[HSE] AcSbOS2 [P4/nmm]: calculated band gap E_g = 0.67 eV
[PET-OMat-S (machine-learned potential)] tetragonal Ir2TaZr [P4/mmm, #123], substitutional Ru impurity at the Ir site (Ru_Ir), 1 out of 16: substitution energy E_sub = 0.49 eV
[r²SCAN] orthorhombic Ag2CaGeS4 [I222, #23]: conduction-band effective mass = 0.28 m0
[r²SCAN] EuPd2Cu3 [P6/mmm]: local magnetic moment on Eu = 6.67 Bohr magnetons, local magnetic moment on Pd = -0.03 Bohr magnetons
[HSE] (010) monoclinic lanthanum(III) tungstate surface [C2/c, #15], outermost layer 4 O, subsurface 2 O, from the bulk band edges: VBM depth below vacuum = 8.54 eV
[r²SCAN] monoclinic MoWSrO7 [P2_1/c, #14]: volume = 15.8 Å^3/atom
[r2SCAN+rVV10] CsAuSe [Cmcm]: percentage change in lattice constant a for a volume change of 1% = 0.39, axial strain ε_b (%) at a volume strain of 1% = 0.15, relative change in cell parameter c (%) for a relative volume change of 1% = 0.46
[PBEsol+DMFT at 600 K] Ca4MnO5 [C2/m], double counting: following, bands: pbesol, kelvin: 600: magnetic-ion character at the poorer band edge in DMFT, set to 0 if gapless or if a wide band determines the gap = 22 %, mean persistent Mn moment (DMFT) = 4.87 Bohr magnetons